Computed values

Task: estimate the Boltzmann equation in r²SCAN+U result for MgRh<sub>2</sub>TiO<sub>6</sub> [Pc].
Answer: proportion of κ<sub>lat</sub> due to intermode phonon tunnelling at 300 K (Boltzmann transport, r²SCAN+U) 3.35 %, ratio of maximum to minimum directional lattice thermal conductivity at 300 K from the Boltzmann transport equation with r2SCAN+U 1.24, lowest directional κ<sub>L</sub> at 300 K (r2SCAN+U, phonon BTE) 10.58 W/(m·K), mean phonon Γ/ω at 300 K (r2SCAN+U BTE) 1.15 % and average lattice thermal conductivity at 300 K from the Boltzmann transport equation with r2SCAN+U 11.95 W/(m·K)

Q: What does Boltzmann equation in r²SCAN+U give for Ga2VO4 [Imma]?
A: The proportion of κ<sub>lat</sub> due to intermode phonon tunnelling at 300 K (Boltzmann transport, r²SCAN+U) is 1.60 % and the mean phonon Γ/ω at 300 K (r2SCAN+U BTE) is 1.10 %.